Simulation summary

[r²SCAN+U] trigonal AgCoCrF₆ (#163): elastic tensor component C11 = 110 GPa, elastic tensor component C12 = 65.4 GPa, elastic tensor component C13 = 44.2 GPa, elastic tensor component C33 = 51.2 GPa, elastic tensor component C44 = 16.1 GPa, elastic tensor component C15 = 5.2 GPa